DFT results

KGeNO in Pca21 by PBEsol -> volume of the unit cell 242.1 Å³, number of atoms in the cell 16
TlI-type AgCl in Cmcm, No. 63 by rev-vdW-DF2 -> volume of the unit cell (8 atoms) 160.8 Å³
orthorhombic silver zinc fluoride Ag2ZnF5 in Cmcm, No. 63 by SevenNet-l3i5 (machine-learned potential) -> volume of the unit cell (32 atoms) 524.0 Å³
hexagonal magnesium platinum palladium germanide Mg4PtPdGe2 in P-6m2, No. 187 by PBEsol -> volume of the unit cell 140.6 Å³, number of formula units Z 1
MoAlGe in Fmm2 by r2SCAN -> volume of the unit cell (12 atoms) 180.2 Å³, volume per atom 15.02 Å³
Nb2VSnO8 in Imm2 by SevenNet-0 (machine-learned potential) -> volume of the unit cell 293.5 Å³, number of formula units Z 2
Ag2CuIn2 in C2/m by PET-OMat-S (machine-learned potential) -> volume of the unit cell 188.8 Å³, number of formula units Z 2
monoclinic sodium beryllium iron oxide NaBeFeO3 in Cc, No. 9 by r2SCAN+U -> volume of the unit cell (Z = 4) 256.3 Å³
orthorhombic Cu2ZnGeSTe3 in Amm2, No. 38 by PBEsol -> volume of the unit cell (Z = 4) 781.4 Å³
rhombohedral zirconium nitride Zr3N4 in R-3m, No. 166 by PET-OMAD-S (machine-learned potential) -> volume of the unit cell (hexagonal axes) 252.4 Å³, number of formula units Z 3
orthorhombic intermetallic CsLiAuBi in Ama2, No. 40 by PET-OMAD-S (machine-learned potential) -> volume of the unit cell 553.2 Å³, number of atoms in the cell 16
Ca6ZnCoTi2O12 in R32 by PBEsol -> volume of the unit cell (hexagonal axes) 773.5 Å³, number of formula units Z 3
monoclinic NaAlB2O5 in Cc, No. 9 by r2SCAN -> volume of the unit cell 450.0 Å³, number of formula units Z 4
tetragonal zirconium tantalum carbide ZrTaC2 in I41/amd, No. 141 by r2SCAN+rVV10 -> volume of the unit cell (16 atoms) 190.6 Å³
tetragonal intermetallic TaRh2Al in P4/mmm, No. 123 by HISS -> volume of the unit cell 56.55 Å³, number of formula units Z 1
Bi-I by LDA -> volume of the unit cell (hexagonal axes, 6 atoms) 203.5 Å³